ordered RbIn$_{0.5}$Ga$_{0.5}$Te$_2$ in I$\bar{4}$2m (temperature: 600, bands: hse06, carriers: electrons, doping: 19) was studied in perturbation theory (r2SCAN), where its high-frequency dielectric constant used as input to AMSET equals 6.4.
Ag$_3$MnSc$_4$ in P4/mmm was studied in r²SCAN, where its logarithmic volume derivative of the magnetic moment equals 0.57 and its bulk modulus of elasticity equals 80.1 GPa.
A missing S atom (v$_\text{S}$) in indium monosulfide (InS) in I4/mmm was studied in HSE, where its E(2+/+) - E$_{VBM}$ equals 0.62 eV, its E$_{CBM}$ - E(2+/+) equals 0.00 eV, its E(+/0) - E$_{VBM}$ equals 0.62 eV and its E$_{CBM}$ - E(+/0) equals 0.00 eV.
Within r²SCAN, Hf$_3$S$_2$Se$_2$Te$_2$ in P3m1 is found to have a D(E) averaged from about 0.2 eV below to about 0.2 eV above E$_F$ of 0.158 states/eV per atom.
Gd5V2O12 in C2 (at 600 K) was studied in r2SCAN+U, where its third- to second-order force ratio F$_3$/F$_2$ in percent at classical thermal displacements equals 21, its four-phonon share of heat-carrying phonon scattering in per cent equals 9 and its percent of lattice heat conduction due to interband phonon tunneling equals 20.
Within r2SCAN+rVV10, Tl$_3$NaRb$_2$I$_6$ in C2/m is found to have an average Bader charge of Rb of 0.81 e, an average Bader charge of Na of 0.88 e, an average Bader charge of Tl of 0.60 e and an average Bader charge of I of -0.72 e.
amorphous indium tin oxide (Sn/(In+Sn) = 0.19) was studied in r2SCAN with HSE06's shift (remark: a learned potential made the glass), where its refractive index at a wavelength of 633 nm equals 2.134.
MnAg$_3$S$_4$ in I$\bar{4}$2m was studied in r²SCAN, where its magnitude of e²qQ/h at the S site equals 6.03 MHz and its highest S NQR frequency equals 3.04 MHz.
Au$_3$Hf$_2$ in I4/mmm was studied in r²SCAN, where its R(450 nm) equals 42 %, its R(550 nm) equals 45 %, its R(633 nm) equals 52 % and its R(650 nm) equals 53 %.
Li$_4$ZnN$_6$H$_{12}$ in C222$_1$ was studied in r²SCAN, where its largest electro-optic tensor element r$_{ij}$ equals 1.75 pm/V, its largest EO figure of merit n³r equals 7.88 pm/V and its largest electro-optic n³r normalised to the permittivity along the field equals 1.71 pm/V.
Within r²SCAN, SrRh2SiAs in I4mm is found to have a calculated energy band gap of 0.00 eV.
Zn$_2$Hf$_3$ in P4/mmm was studied in r²SCAN, where its unscreened free-carrier plasma energy ħω_p equals 2.76 eV, its minimum principal-axis bare plasma energy ħω_p,min equals 1.26 eV, its lowest plasmon energy ħω_pl equals 16.28 eV, its solar absorptivity of the opaque material equals 44 %, its T$_{vis}$ of a 10 nm film equals 20 % and its spectral extent of optical hyperbolicity equals 0.00 eV.
Within r2SCAN+rVV10, ordered WTe$_{1.5}$Se$_{0.5}$ in Pm (remark: another defect is cheaper) is found to have a lowest antisite pair formation energy of 5.16 eV.
PtCs$_2$I$_4$Cl$_2$ in C2/m was studied in r²SCAN, where its bulk modulus equals 9 GPa.
Within r²SCAN, ZnPd$_5$P in P4/mmm is found to have a density of states at the Fermi level of 0.30 per eV per atom.
A (010)-oriented surface of MnCu$_2$SiSe$_4$ in Pmn2$_1$ (2 Se termination above 2 Cu) was studied in r²SCAN, where its calculated surface gap equals 1.29 eV.
Within GGA-PBEsol, AcNaTe$_2$ in P6$_3$/mmc is found to have a bulk modulus of 27 GPa.
Within r²SCAN, a neutral missing Sb atom (v$_\text{Sb}$) (next to 4 In) in Al$_2$In$_5$P$_4$Sb$_3$ in Cm (supercell of 42 atoms) is found to have a mean radial displacement of the defect's first coordination shell (positive outward) of -0.514 angstrom and a displacement d$_{max}$ of the most displaced host atom of 0.861 angstrom.
Within r²SCAN, CaGa$_2$Se$_4$O$_{12}$ in P$\bar{1}$ is found to have a ratio of bulk modulus to shear modulus of 1.79, a longitudinal speed of sound of 4.96 km s⁻¹, a shear wave velocity of 2.81 km s⁻¹, an average sound velocity of 3.12 km s⁻¹, a Debye temperature θ$_D$ of 393 K and a κ$_L$,min of 1.1 W/(m K).
Co$_{10}$Mn$_4$VGe$_5$ in R$\bar{3}$m was studied in r2SCAN with spin–orbit coupling, where its spin-only saturation magnetization μ₀M_s equals 1.16 T.
A (01$\bar{1}$5)-oriented surface of Ti$_2$CO in R3m (O termination above TiC and, on the other side, Ti termination above TiC) was studied in r²SCAN, where its average surface energy of the two slab faces equals 1.87 J m⁻² and its tensile surface stress averaged over both faces and all in-plane directions equals 3.9 N/m.
Within RPBE, the (110) surface of Ni2TaAl in Fm-3m is found to have a ΔE$_{ads}$ of undissociated H$_2$O at the RPBE level of -0.73 eV.
Electrons trapped by the film itself in amorphous silicon-oxygen (33.3 at.% Si and 66.7 at.% O) (site-averaged) was studied in HSE (remark: this method missed its lab check; a learned potential made the glass; HSE06 spreads holes too much in silica), where its vertical defect level above E$_v$, charge state -1 to 0 equals 4.48 eV, its vertical charge transition level below the CBM, charge -1 to 0 equals 3.01 eV, its vertical defect level above E$_v$, charge state -2 to -1 equals 4.58 eV and its vertical charge transition level below the CBM, charge -2 to -1 equals 2.92 eV.
Sr vacancy in SrSiN2 in P21/c was studied in r2SCAN with HSE06 band edges, where its FWHM at 300 K of the luminescence from electron capture by a centre of charge -1 equals 0.54 eV.
Within r²SCAN, Ba$_2$Ge$_5$N$_8$ in Pmn2$_1$ is found to have an electron DOS mass m$_{de}$ of 0.29 m_0, a conduction band effective density of states N$_c$ at 300 K of 3.9e+18 per cm³, an energy separation to the next conduction band of 0.62 eV, a hole effective mass of 1.6 m_0, an effective hole mass for density of states calculations of 7.0 m_0 and an effective DOS N$_v$ (T = 300 K) of 4.7e+20 per cm³.
Within r²SCAN, Sr3Cu2O5 in Immm (at 300 K) is found to have a median phonon MFP for thermal transport of 28 nm, a median v$_g$ of heat-carrying phonons of 3.2 km s⁻¹ and a median relaxation time τ of the heat carriers of 7.9 ps.
Within r²SCAN, PuSc$_3$S$_4$ in R$\bar{3}$m is found to have a CIELAB lightness of 79, a CIELAB a* of -1, a CIE 1976 b* coordinate of 26 and a C* (CIELAB color) of 26.
Within PET-OMAD-S (machine-learned potential), MgRbAsCl$_6$ in P312 is found to have an enthalpy of formation of -1.41 eV atom⁻¹.
Within r2SCAN+rVV10 shifted to the HSE06 gap, CsTmZnS3 in Cmcm is found to have a refractive index extrapolated to infinite wavelength of 2.16, an ε$_∞$ of 4.68, a RI at 589 nm of 2.24, a long-wavelength birefringence of 0.095, a birefringence at 589 nm of 0.113 and an Abbe no. of 19.
Within r²SCAN, BeSeO$_3$·H$_2$O in P2$_1$2$_1$2$_1$ is found to have an average QTAIM atomic volume of Be of 1.4 Å3, an average QTAIM atomic volume of H of 1.6 Å3, an average QTAIM atomic volume of Se of 15.1 Å3 and an average QTAIM atomic volume of O of 15.6 Å3.
MgAlO$_5$P in P2$_1$/c was studied in r²SCAN (remark: without LO-TO splitting), where its highest-frequency Γ mode without LO–TO splitting equals 1181 cm⁻¹.
Within r²SCAN, OsNa$_2$O$_5$ in Cc is found to have an elastic constant C$_{44}$ of 12.1 GPa, an elastic constant C$_{55}$ of 13.0 GPa, an elastic constant C$_{66}$ of 17.1 GPa, an elastic constant C$_{15}$ of 13.1 GPa, an elastic constant C$_{25}$ of 3.9 GPa and an elastic constant C$_{35}$ of -0.8 GPa.